[PET-OMAD-S (machine-learned potential)] Ga4Al2SbAs5 [Cm, monoclinic]: cell volume V (24 atoms) = 569.4 Å³
[AM05] Au5Sn [R32, rhombohedral]: cell volume V (hexagonal axes) = 319.9 Å³, number of atoms in the cell = 18
[HISS] HfNb2C2 [C2/m]: cell volume V = 136.4 Å³, number of formula units Z = 2
[DFT (r2SCAN)] Ta7Pt [I4/mmm, tetragonal]: cell volume V (16 atoms) = 280.9 Å³
[DFT (PBEsol)] Hg4PbTe5 [R-3m, rhombohedral]: cell volume V (hexagonal axes) = 846.6 Å³, number of formula units Z = 3
[DFT (r2SCAN)] Ga7AlO12 [P-1, triclinic]: cell volume V = 413.6 Å³, number of formula units Z = 2
[DFT (r2SCAN)] SrNiTeO6 [P312, trigonal]: cell volume V = 118.7 Å³, number of formula units Z = 1
[DFT (r2SCAN)] Sr4Mg3Ag2 [C2/m, monoclinic]: cell volume V = 605.2 Å³, number of atoms in the cell = 18
[DFT (r2SCAN)] Pa2ZrN3 [P-3m1, trigonal]: cell volume V = 168.2 Å³, number of atoms in the cell = 12
[DFT (r2SCAN)] CaNi2Ge2 [I4/mmm, tetragonal]: cell volume V = 163.4 Å³, number of atoms in the cell = 10
[DFT-LDA] BaSrCdP2 [Cmc21, orthorhombic]: cell volume V (Z = 4) = 539.3 Å³, volume per atom = 26.96 Å³
[DFT (r2SCAN)] ZnS [P3m1, trigonal]: cell volume V = 391.0 Å³, number of formula units Z = 10, volume per atom = 19.55 Å³